formula	space group	functional	remark	formation enthalpy [eV/atom]	measured
SrGaSn	P63/mmc	DFT (r2SCAN)	-	-0.6	-
CrRh	Pmma	PET-OMat-S (machine-learned potential)	-	-0.1	-
tetragonal Zr₂Ba₂O₅	P4/mmm	SevenNet-0 (machine-learned potential)	-	-2.9	-
Mg2Hg3OTe4	R3m	vdW-DF-cx	doubtful: it includes the strain energy of another functional's geometry	-0.3	-
cubic tantalum nitride	-	MACE-MPA-0 (a learned potential that was trained on PBE), at its own relaxed structure and not DFT's	-	-0.8	TaN (phase not stated): formation enthalpy -252.3 kJ/mol (298 K)
orthorhombic NaAtO₂F₂	Cmcm	DFT (r2SCAN)	-	-1.5	-
tetragonal Pt₂BaAs	I-42d	DFT (r2SCAN)	-	-0.9	-
hexagonal Mo₂BSn	P6₃/mmc	DFT (LDA)	doubtful: it includes the strain energy of another functional's geometry	-0.1	-
triclinic Nb₂RuO₅	P-1	DFT (r2SCAN)	-	-2.4	-
orthorhombic Pu₂KCl₇	Cmmm	r2SCAN+rVV10	-	-2.4	-
monoclinic C₁₂H₆Br₄O₄S	C2/c	r2SCAN+rVV10	-	-0.2	-
orthorhombic InScMgTe₃	Cmcm	r2SCAN+rVV10	-	-0.9	-
NaCaFeAmO6	F-43m	r2SCAN+U	-	-2.2	-
hexagonal SnCuU	P6₃/mmc	hybrid DFT (HSE06)	doubtful: it includes the strain energy of another functional's geometry	-0.3	-
K2CuAlP2	P-4m2	r2SCAN+rVV10	-	-0.5	-
monoclinic LuKGeS₃	P2₁/m	r2SCAN+rVV10	-	-1.5	-
monoclinic HfNa₂Te₃	C2/m	r2SCAN+rVV10	-	-1.1	-
rhombohedral Ga₆Pt₈Rh	R-3	DFT (r2SCAN)	-	-0.6	-
tetragonal cesium pentafluoroaluminate (Cs₂AlF₅)	P4/mmm	DFT (PBEsol)	-	-3.3	-
monoclinic Tl₂H₂Se	C2/m	r2SCAN+rVV10	-	-0.2	-
tetragonal In₂AgAsSe₂	I-4m2	WC	doubtful: it includes the strain energy of another functional's geometry	-0.3	-
monoclinic TaCu₄O₄	P2	DFT (r2SCAN)	-	-1.4	-
PbZrO3	R3c	DFT (r2SCAN)	-	-2.8	-
monoclinic NbRb₂I₆	C2/m	r2SCAN+rVV10	-	-1.1	-
tetragonal ordered Mg₀.₅Zn₀.₅O	I-42d	DFT (r2SCAN)	-	-2.2	-
AgCuIn2	I4/mmm	DFT (LDA)	doubtful: it includes the strain energy of another functional's geometry	0.1	-
trigonal GdLa₅O₈	P3m1	DFT (r2SCAN)	-	-3.5	-
rhombohedral AlCu₂Ba	R-3m	DFT (r2SCAN)	-	-0.2	-
trigonal Bi₂La₃Se	P-3m1	DFT (PBEsol)	-	-1.4	-
Cs2Rb6AuTl6In5	R-3	r2SCAN+rVV10	-	-0.2	-
HfGeO4	Cmmm	DFT (r2SCAN)	-	-2.7	-
rhombohedral IrAgS₂	R-3m	MACE-MPA-0 (machine-learned potential)	-	-0.3	-